First-principles data

According to BSE on r²SCAN, orthorhombic CaTiO3 [Pnma] has a linear dichroism of the O K edge of 1.27 Mb and a depth of the O K edge's first peak under the conduction band by the Bethe-Salpeter equation of 0.4 eV.